Computed values

With r²SCAN, we obtain for Sr11Sb10 in Immm a total spin moment per formula unit of 0.00 μB.